DFT results

Within PBE, Ge2NiPt (space group No. 31) is found to have a cell volume (Z = 2) of 123.2 Å³ and a volume per atom of 15.40 Å³.
Within PET-OMat-S (machine-learned potential), Hf2O6Sn (space group No. 164) is found to have a cell volume (9 atoms) of 99.53 Å³.